r2SCAN with HSE06 band edges predicts that an oxygen vacancy in hexagonal perovskite MgBa$_{3}$Sb$_{2}$O$_{9}$ (site 6h at 0.52 0.04 0.25, in the growth that favours it most) has a defect formation energy with E$_{F}$ halfway between the VBM and CBM of 1.39 eV. r2SCAN with HSE06 band edges gives a nitrogen substitutional on oxygen in K$_{2}$ZrB$_{2}$O$_{6}$ [R$\bar{3}$m] (in the growth that favours it most) a defect formation energy with E$_{F}$ halfway between the VBM and CBM of 1.81 eV. r2SCAN+rVV10 with HSE06 band edges predicts that an antimony vacancy in AlIn$_{3}$Sb$_{4}$ [I$\bar{4}$2m] (in the growth that favours it most) (remark: further charges may be stable) has a defect formation energy with E$_{F}$ halfway between the VBM and CBM of 2.35 eV. r2SCAN+rVV10 with HSE06 band edges predicts that interstitial H in TeSe2 [R-3m] (in the growth that favours it most) has a defect formation energy with E$_{F}$ halfway between the VBM and CBM of 0.89 eV. r2SCAN+rVV10 with HSE06 band edges predicts that In on Sn's site in Zr3Sn2Se8 [C2/m] (in the growth that favours it most) (remark: further charges may be stable) has a defect formation energy with E$_{F}$ halfway between the VBM and CBM of 0.41 eV. r2SCAN+rVV10 with HSE06 band edges predicts that interstitial Te in Au3NbTe4 [P-43m] (in the growth that favours it most) has a defect formation energy with E$_{F}$ halfway between the VBM and CBM of 2.22 eV. r2SCAN with HSE06 band edges gives a chlorine substitutional on oxygen in Al$_{2}$Si$_{2}$O$_{7}$ [C2/c] (site 8f at 0.21 0.42 0.11, in the growth that favours it most) a defect formation energy with E$_{F}$ halfway between the VBM and CBM of 1.00 eV. r2SCAN with HSE06 band edges predicts that interstitial H in Y2(CN2)3 [R-3c] (in the growth that favours it most) has a defect formation energy with E$_{F}$ halfway between the VBM and CBM of 1.56 eV. r2SCAN with HSE06 band edges gives a nitrogen substitutional on antimony in half-Heusler RuVSb [F$\bar{4}$3m] (in the growth that favours it most) a defect formation energy with E$_{F}$ halfway between the VBM and CBM of 6.26 eV. r2SCAN+rVV10 with HSE06 band edges gives a tellurium vacancy in SnZnCuAgTe$_{4}$ [I$\bar{4}$] (in the growth that favours it most) (remark: further charges may be stable) a defect formation energy with E$_{F}$ halfway between the VBM and CBM of 1.76 eV. r2SCAN+rVV10 with HSE06 band edges gives a nitrogen substitutional on selenium in CsTeSe$_{3}$ [P2$_{1}$/c] (site 4e at 0.12 0.6 0.47, in the growth that favours it most) (remark: further charges may be stable) a defect formation energy with E$_{F}$ halfway between the VBM and CBM of 3.04 eV. r2SCAN+rVV10 with HSE06 band edges gives a carbon substitutional on oxygen in O1-NiO$_{2}$ (in equilibrium with the phases into which the crystal would decompose) (remark: further charges may be stable) a defect formation energy with E$_{F}$ halfway between the VBM and CBM of 9.76 eV. r2SCAN+rVV10 with HSE06 band edges predicts that an indium substitutional on cadmium in SnCdAg$_{2}$SeS$_{3}$ [Cm] (in the growth that favours it most) has a defect formation energy with E$_{F}$ halfway between the VBM and CBM of 0.31 eV. r2SCAN with HSE06 band edges gives a nitrogen substitutional on oxygen in K$_{2}$PbS$_{2}$O$_{8}$ [R$\bar{3}$m] (site 6c at 0 0 0.33, in the growth that favours it most) a defect formation energy with E$_{F}$ halfway between the VBM and CBM of 2.79 eV. r2SCAN+rVV10 with HSE06 band edges predicts that interstitial Ta in rhombohedral Sb2Te3 [R-3m] (in the growth that favours it most) has a defect formation energy with E$_{F}$ halfway between the VBM and CBM of 2.56 eV. r2SCAN+rVV10 with HSE06 band edges predicts that Cu on Ga's site in CuGa2AsTe2 [I-4m2] (in the growth that favours it most) (remark: further charges may be stable) has a defect formation energy with E$_{F}$ halfway between the VBM and CBM of 0.14 eV. r2SCAN with HSE06 band edges predicts that a silver substitutional on zinc in GaInZnO$_{4}$ [R3m] (in the growth that favours it most) has a defect formation energy with E$_{F}$ halfway between the VBM and CBM of 1.87 eV. r2SCAN with HSE06 band edges gives a nitrogen substitutional on sulfur in orthorhombic CdCu$_{2}$GeS$_{4}$ (site 2a at 0 0.7 0.35, in the growth that favours it most) (remark: further charges may be stable) a defect formation energy with E$_{F}$ halfway between the VBM and CBM of 2.43 eV. r2SCAN with HSE06 band edges gives sulfur on the oxygen site in AgLaOS [P4/nmm] (in the growth that favours it most) (remark: further charges may be stable; The perfect crystal gains by a distortion that a defect or a carrier set off in another calculation, so it is probably unstable at 0 K, and these numbers are for the undistorted form) a defect formation energy with E$_{F}$ halfway between the VBM and CBM of 2.07 eV. r2SCAN+rVV10 with HSE06 band edges predicts that an oxygen substitutional on phosphorus in AgP$_{15}$ [P$\bar{1}$] (site 2i at 0.37 0.55 0.63, in the growth that favours it most) has a defect formation energy with E$_{F}$ halfway between the VBM and CBM of 1.36 eV. r2SCAN with HSE06 band edges predicts that a nitrogen substitutional on oxygen in GaGeO$_{3}$ [P$\bar{3}$1m] (in the growth that favours it most) (remark: further charges may be stable) has a defect formation energy with E$_{F}$ halfway between the VBM and CBM of 2.81 eV. r2SCAN with HSE06 band edges predicts that a chromium substitutional on indium in AlInP$_{2}$ [P$\bar{4}$m2] (in the growth that favours it most) has a defect formation energy with E$_{F}$ halfway between the VBM and CBM of 1.49 eV. r2SCAN with HSE06 band edges gives a boron substitutional on nitrogen in Si$_{2}$ON$_{2}$ [Cmc2$_{1}$] (in the growth that favours it most) (remark: further charges may be stable) a defect formation energy with E$_{F}$ halfway between the VBM and CBM of 3.50 eV. r2SCAN with HSE06 band edges predicts that a fluorine interstitial in MgF$_{2}$ [Pbcn] (in the growth that favours it most) has a defect formation energy with E$_{F}$ halfway between the VBM and CBM of 1.15 eV. r2SCAN with HSE06 band edges predicts that an aluminum substitutional on magnesium in inverse spinel Ga$_{2}$MgO$_{4}$ [P4$_{1}$22] (in the growth that favours it most) (remark: further charges may be stable) has a defect formation energy with E$_{F}$ halfway between the VBM and CBM of -1.33 eV. r2SCAN with HSE06 band edges predicts that Zn vacancy in Mg2ZnSeS2 [Cmc21] (in the growth that favours it most) has a defect formation energy with E$_{F}$ halfway between the VBM and CBM of 1.90 eV. r2SCAN+rVV10 with HSE06 band edges gives a gold vacancy in AuBiO$_{3}$ [Pnma] (in equilibrium with the phases into which the crystal would decompose) a defect formation energy with E$_{F}$ halfway between the VBM and CBM of 1.93 eV. r2SCAN+rVV10 with HSE06 band edges gives Cl vacancy in C4H2Cl2N4O2 [C2/c] (site 8f at 0.16 0.24 0.36, in equilibrium with the phases into which the crystal would decompose) (remark: further charges may be stable) a defect formation energy with E$_{F}$ halfway between the VBM and CBM of 2.60 eV. r2SCAN with HSE06 band edges gives a nitrogen substitutional on oxygen in 2H delafossite AlAgO$_{2}$ (in equilibrium with the phases into which the crystal would decompose) a defect formation energy with E$_{F}$ halfway between the VBM and CBM of 5.02 eV. r2SCAN+rVV10 with HSE06 band edges predicts that a lithium substitutional on strontium in SrSbS$_{2}$F [P$\bar{1}$] (site 2i at 0.23 0.48 0.11, in the growth that favours it most) (remark: further charges may be stable) has a defect formation energy with E$_{F}$ halfway between the VBM and CBM of 1.54 eV. r2SCAN with HSE06 band edges gives a carbon substitutional on oxygen in Lu$_{2}$O$_{4}$ [C2/m] (site 4i at 0.4 0 0.55, in equilibrium with the phases into which the crystal would decompose) a defect formation energy with E$_{F}$ halfway between the VBM and CBM of 6.38 eV. r2SCAN with HSE06 band edges predicts that a nitrogen substitutional on sulfur in AlCuGeS$_{4}$ [I$\bar{4}$] (in the growth that favours it most) has a defect formation energy with E$_{F}$ halfway between the VBM and CBM of 2.06 eV.